MgMnS$_{2}$ (Cm, no. 8); DFT-PBE (remark: not the ground state); conventional cell volume: 144.0 Å³; number of formula units Z: 2
Ag2HgGeSe2Te2 (Fmm2); DFT-r2SCAN; cell volume V (Z = 4): 942.0 Å³
Sc2AlNbO7 (Cm); SevenNet-l3i5 (machine-learned potential); unit cell volume (22 atoms): 297.0 Å³
SrCN$_{2}$ (strontium carbodiimide) (P6$_{3}$/mmc, no. 194); DFT-r2SCAN; unit cell volume: 137.4 Å³; number of formula units Z: 2; volume per atom: 17.18 Å³
Cs$_{2}$Ag$_{2}$F$_{5}$ (P4/mmm, no. 123); r²SCAN+rVV10; unit cell volume: 172.1 Å³; number of formula units Z: 1; volume per atom: 19.12 Å³
Ba3Pb7Ge2 (C2/m); PET-OMAD-S (machine-learned potential); conventional cell volume (Z = 2): 748.6 Å³
cubic gallium monoarsenide; DFT-r2SCAN; unit cell volume: 182.0 Å³; number of atoms in the cell: 8
Mo$_{3}$Rh$_{2}$Pt (P3m1, no. 156); DFT-PBEsol; volume of the conventional unit cell (6 atoms): 88.11 Å³
Au$_{5}$Ga (P2$_{1}$/m, no. 11); DFT-r2SCAN; unit cell volume (Z = 2): 210.1 Å³
L12 FePd$_{3}$; DFT-HSE06; unit cell volume: 57.98 Å³; number of formula units Z: 1
Zn$_{2}$ZrTiTe$_{6}$ (Pm, no. 6); r²SCAN+rVV10; cell volume: 2285 Å³; number of atoms in the cell: 80
NdCu2Ge2 (I4/mmm); DFT-r2SCAN; unit cell volume: 174.4 Å³; number of formula units Z: 2
Li3Mg (I4/mmm); DFT-PBEsol; unit cell volume (8 atoms): 159.4 Å³
Ca$_{6}$SiGeO$_{2}$ (P4/mmm, no. 123); DFT-r2SCAN; conventional cell volume (10 atoms): 209.1 Å³
PtCu$_{8}$ (P$\bar{1}$, no. 2); DFT-r2SCAN; volume of the unit cell: 107.5 Å³; number of atoms in the cell: 9
In$_{3}$N (P6$_{3}$/m, no. 176); DFT-r2SCAN; unit-cell volume: 182.0 Å³; number of formula units Z: 2
BaSnI$_{4}$ (C2/m, no. 12); HSE06+D3; volume of the conventional unit cell (12 atoms): 523.1 Å³
GaAlSb$_{2}$ (P$\bar{4}$m2, no. 115); DFT-r2SCAN; unit-cell volume (4 atoms): 116.9 Å³
Fe7Si (I4/mmm); DFT-PBEsol; unit cell volume (16 atoms): 171.7 Å³; volume per atom: 10.73 Å³
FeSi-type chromium monogermanide; DFT-HSE06 (remark: doubtful: the cells may be in different spin or electronic states, so their differences needn't come from the stated change); volume of the conventional unit cell: 128.9 Å³; number of atoms in the cell: 8
Cs$_{3}$Rb$_{3}$Cl$_{2}$Br$_{4}$ (C2, no. 5); optB88-vdW; volume of the unit cell (Z = 2): 1015 Å³
LaNi$_{2}$B$_{2}$C (lanthanum nickel borocarbide) (I4/mmm, no. 139); PET-OMAD-S (machine-learned potential); conventional cell volume (Z = 2): 137.3 Å³; volume per atom: 11.44 Å³
Ca$_{2}$CrMoO$_{8}$ (I$\bar{4}$m2, no. 119); DFT-r2SCAN (remark: doubtful); volume of the unit cell: 345.2 Å³; number of formula units Z: 2
V$_{2}$Cl$_{3}$F (C2/m, no. 12); r²SCAN+U+rVV10; unit cell volume: 506.6 Å³; number of formula units Z: 4